At the WC level, La2CuAuZn4SnGe (space group Amm2) (remark: doubtful: it includes the strain energy of another functional's geometry) shows a mixing energy relative to La$_{2}$CuAuZn$_{4}$Ge$_{2}$ and La$_{2}$CuAuZn$_{4}$Sn$_{2}$ in the Amm2 structure of -3.764 meV per atom.